Task: estimate the r2SCAN+rVV10 result for Rb<sub>2</sub>LaThS<sub>4</sub> in P2/m.
Answer: unit cell volume 233.8 Å³, number of formula units Z 1 and volume per atom 29.22 Å³

Task: estimate the rVV10 result for WSeTe in P63mc.
Answer: unit cell volume (Z = 2) 143.0 Å³

Task: estimate the r²SCAN result for scandium(III) fluoride in Pm-3m.
Answer: unit cell volume 65.88 Å³, number of formula units Z 1 and volume per atom 16.47 Å³

Q: What does r²SCAN give for ZrTi3In2N2 in P3m1?
A: The unit cell volume is 121.0 Å³ and the number of formula units Z is 1.

Task: estimate the r²SCAN result for Ba<sub>2</sub>SnGeO<sub>6</sub> in P2<sub>1</sub>.
Answer: unit cell volume 355.4 Å³ and number of formula units Z 2

Q: What does HSE give for Sr<sub>2</sub>CaSnO in P4/mmm?
A: The unit cell volume (5 atoms) is 128.5 Å³.

Q: What does r2SCAN+rVV10 give for BaPbCl<sub>4</sub> in P4/mmm?
A: The unit cell volume is 180.7 Å³ and the number of atoms in the cell is 6.

Q: What does r²SCAN give for CdAl<sub>2</sub>SiO<sub>6</sub> in C2/c?
A: The unit cell volume is 463.2 Å³, the number of atoms in the cell is 40 and the volume per atom is 11.58 Å³.

Task: estimate the MACE-MPA-0 (machine-learned potential) result for aluminium antimonide in P6<sub>3</sub>/mmc.
Answer: unit cell volume (Z = 2) 94.70 Å³

Task: estimate the r²SCAN result for Pd<sub>5</sub>Ag<sub>2</sub>Se in I4mm.
Answer: unit cell volume 259.8 Å³, number of formula units Z 2 and volume per atom 16.24 Å³

Task: estimate the SevenNet-l3i5 (machine-learned potential) result for CaCuOSe in Pmmm.
Answer: unit cell volume 74.90 Å³ and number of atoms in the cell 4

Task: estimate the r²SCAN result for Hf6CrPb2 in P-62m.
Answer: unit cell volume 193.1 Å³ and number of atoms in the cell 9

Task: estimate the GGA-PBEsol result for Mg<sub>3</sub>Pb<sub>4</sub>S<sub>7</sub> in R-3m.
Answer: unit cell volume (hexagonal axes, 42 atoms) 925.6 Å³

Q: What does r²SCAN give for Ce<sub>6</sub>Pd<sub>16</sub>Al<sub>7</sub> in I4mm?
A: The unit cell volume is 1049 Å³, the number of atoms in the cell is 58 and the volume per atom is 18.09 Å³.

Task: estimate the r2SCAN+rVV10 result for KBe<sub>4</sub>P<sub>3</sub> in P4/mmm.
Answer: unit cell volume 124.2 Å³, number of atoms in the cell 8 and volume per atom 15.53 Å³

Q: What does r²SCAN give for PdSbTe in P2<sub>1</sub>3?
A: The unit cell volume is 288.8 Å³ and the number of atoms in the cell is 12.

Q: What does LDA give for aluminium orthovanadate in Cmcm?
A: The unit cell volume (24 atoms) is 251.7 Å³.

Q: What does r²SCAN give for V6OsZn in Pm-3?
A: The unit cell volume (8 atoms) is 106.6 Å³.

Task: estimate the r²SCAN result for Cs<sub>2</sub>MgGeS<sub>4</sub> in I-42m.
Answer: unit cell volume (Z = 2) 466.0 Å³ and volume per atom 29.12 Å³

Q: What does GGA-PBEsol give for Sr<sub>4</sub>MgZnSb<sub>4</sub> in Cm?
A: The unit cell volume is 643.0 Å³ and the number of formula units Z is 2.

Q: What does PET-OMAD-S (machine-learned potential) give for PdPt<sub>3</sub>Cu<sub>2</sub>Al<sub>2</sub> in Fmm2?
A: The unit cell volume (Z = 4) is 433.9 Å³.

Q: What does GGA-PBE give for Sb2RuFeO6 in C2/m?
A: The unit cell volume (20 atoms) is 256.5 Å³ and the volume per atom is 12.83 Å³.

Task: estimate the r2SCAN+rVV10 result for V<sub>2</sub>MoO<sub>8</sub> in Pmmn.
Answer: unit cell volume (22 atoms) 284.2 Å³ and volume per atom 12.92 Å³

Q: What does rev-vdW-DF2 give for Bi<sub>4</sub>Sn<sub>3</sub>O<sub>12</sub> in I4/mmm?
A: The unit cell volume is 530.1 Å³ and the number of atoms in the cell is 38.